Calculated properties

Compound  Symmetry  Theory  Distance to the convex hull [meV/atom]  Atomization energy per atom [eV atom⁻¹]  Density ρ [g/cc]  ΔEf with SOC [eV atom⁻¹]
RuTa2(P2O7)3  P21/c  r²SCAN  2  5.79  4.11  -2.386